Ti₂Nb₂VB₆ (Cmmm) | DFT-r2SCAN | reflectance (450 nm) 46 % | reflectance (550 nm) 54 % | reflectance (633 nm) 56 % | reflectance (650 nm) 56 %
Ac₃Al₄Sn₂ (C2/m) | DFT-r2SCAN | reflectance (450 nm) 49 % | reflectance (550 nm) 47 % | reflectance (633 nm) 54 % | reflectance (650 nm) 55 %
Mg₂HfSn (P4/mmm) | DFT-r2SCAN | reflectance (450 nm) 49 % | reflectance (550 nm) 50 % | reflectance (633 nm) 51 % | reflectance (650 nm) 51 %
Ta₂Cr₃Co (R3̄m) | DFT-r2SCAN | reflectance (450 nm) 61 % | reflectance (550 nm) 63 % | reflectance (633 nm) 63 % | reflectance (650 nm) 63 %
Zr₂NbFe₅B₂ (P4/mbm) | DFT-r2SCAN | reflectance (450 nm) 58 % | reflectance (550 nm) 58 % | reflectance (633 nm) 57 % | reflectance (650 nm) 56 %
Rb3Cu8S6 (C2/m) | DFT-r2SCAN | reflectance (450 nm) 26 % | reflectance (550 nm) 22 % | reflectance (633 nm) 21 % | reflectance (650 nm) 21 %
Hf3Po2 (I4/mmm) | r2SCAN+rVV10 | reflectance (450 nm) 42 % | reflectance (550 nm) 40 % | reflectance (633 nm) 38 % | reflectance (650 nm) 39 %
V₃W₂Mo (Cmmm) | DFT-r2SCAN | reflectance (450 nm) 54 % | reflectance (550 nm) 57 % | reflectance (633 nm) 59 % | reflectance (650 nm) 60 %
Sc6RhAl5 (Cmmm) | DFT-r2SCAN | reflectance (450 nm) 51 % | reflectance (550 nm) 55 % | reflectance (633 nm) 57 % | reflectance (650 nm) 57 %
MgGa₁₂Al₆ (R3̄) | DFT-r2SCAN | reflectance (450 nm) 93 % | reflectance (550 nm) 93 % | reflectance (633 nm) 93 % | reflectance (650 nm) 93 %
TiCu2P2 (P-3m1) | DFT-r2SCAN | reflectance (450 nm) 55 % | reflectance (550 nm) 52 % | reflectance (633 nm) 52 % | reflectance (650 nm) 52 %
CrB-type CaSi (Cmcm) | DFT-r2SCAN | reflectance (450 nm) 43 % | reflectance (550 nm) 41 % | reflectance (633 nm) 34 % | reflectance (650 nm) 32 %
Ir₃PtGa₄ (P4/mmm) | DFT-r2SCAN | reflectance (450 nm) 42 % | reflectance (550 nm) 50 % | reflectance (633 nm) 57 % | reflectance (650 nm) 57 %
Mo₃AlB₄ (Pmmm) | DFT-r2SCAN | reflectance (450 nm) 54 % | reflectance (550 nm) 54 % | reflectance (633 nm) 55 % | reflectance (650 nm) 54 %
Ag7Au3Zn (P3m1) | DFT-r2SCAN | reflectance (450 nm) 70 % | reflectance (550 nm) 84 % | reflectance (633 nm) 87 % | reflectance (650 nm) 88 %
TaPd₂Ag (P4/mmm) | DFT-r2SCAN | reflectance (450 nm) 45 % | reflectance (550 nm) 57 % | reflectance (633 nm) 60 % | reflectance (650 nm) 62 %
Ca₃Pd₂Au₉ (Immm) | DFT-r2SCAN | reflectance (450 nm) 51 % | reflectance (550 nm) 50 % | reflectance (633 nm) 51 % | reflectance (650 nm) 52 %
La₂Au₄ZnSn (P3̄m1) | DFT-r2SCAN | reflectance (450 nm) 45 % | reflectance (550 nm) 53 % | reflectance (633 nm) 52 % | reflectance (650 nm) 53 %
Zr₄SnS₈ (R3̄m) | DFT-r2SCAN | reflectance (450 nm) 38 % | reflectance (550 nm) 30 % | reflectance (633 nm) 24 % | reflectance (650 nm) 24 %
Ni₂Ir (Immm) | DFT-r2SCAN | reflectance (450 nm) 68 % | reflectance (550 nm) 67 % | reflectance (633 nm) 70 % | reflectance (650 nm) 71 %
SrRuZn3 (C2/m) | DFT-r2SCAN | reflectance (450 nm) 48 % | reflectance (550 nm) 50 % | reflectance (633 nm) 50 % | reflectance (650 nm) 50 %
YSc2ZrS4 (P2/m) | DFT-r2SCAN | reflectance (450 nm) 48 % | reflectance (550 nm) 74 % | reflectance (633 nm) 82 % | reflectance (650 nm) 84 %
LaRu₂ (P6₃/mmc) | DFT-r2SCAN | reflectance (450 nm) 61 % | reflectance (550 nm) 62 % | reflectance (633 nm) 66 % | reflectance (650 nm) 67 %
LaTiN₂ (P4/nmm) | DFT-r2SCAN | reflectance (450 nm) 22 % | reflectance (550 nm) 14 % | reflectance (633 nm) 45 % | reflectance (650 nm) 49 %
CuAgZn₆ (P4/mmm) | DFT-r2SCAN | reflectance (450 nm) 72 % | reflectance (550 nm) 71 % | reflectance (633 nm) 70 % | reflectance (650 nm) 70 %
Y₃Ni₂Al₆ (Im3̄m) | DFT-r2SCAN | reflectance (450 nm) 59 % | reflectance (550 nm) 50 % | reflectance (633 nm) 57 % | reflectance (650 nm) 59 %
TaNb₂ (I4/mmm) | DFT-r2SCAN | reflectance (450 nm) 52 % | reflectance (550 nm) 48 % | reflectance (633 nm) 50 % | reflectance (650 nm) 52 %
Ti₂V₂Pd (I4/mmm) | DFT-r2SCAN | reflectance (450 nm) 49 % | reflectance (550 nm) 62 % | reflectance (633 nm) 63 % | reflectance (650 nm) 64 %
Sc₄Ir₂PtZn (R3̄m) | DFT-r2SCAN | reflectance (450 nm) 31 % | reflectance (550 nm) 43 % | reflectance (633 nm) 52 % | reflectance (650 nm) 54 %
LuCuAl (P6̄2m) | DFT-r2SCAN | reflectance (450 nm) 54 % | reflectance (550 nm) 53 % | reflectance (633 nm) 55 % | reflectance (650 nm) 56 %
Hf₃SiC (Cmcm) | DFT-r2SCAN | reflectance (450 nm) 43 % | reflectance (550 nm) 42 % | reflectance (633 nm) 43 % | reflectance (650 nm) 44 %
La2RhCu3 (Pmm2) | DFT-r2SCAN | reflectance (450 nm) 52 % | reflectance (550 nm) 56 % | reflectance (633 nm) 57 % | reflectance (650 nm) 57 %